When Ba2S2Se (space group C2/m) is calculated with DFT (LDA), the cell volume (10 atoms) is 290.2 Å³.
When In4PSb3 (space group Cm) is calculated with BEEF-vdW, the cell volume is 553.5 Å³ and the number of formula units Z is 2.
When Li4PbO4 (space group Cmcm) is calculated with DFT-r2SCAN, the cell volume is 390.6 Å³, the number of formula units Z is 4 and the volume per atom is 10.85 Å³.
When ordered GaAs0.8P0.2 (space group Imm2) is calculated with GFN1-xTB (tight binding), the cell volume is 473.6 Å³ and the number of atoms in the cell is 20.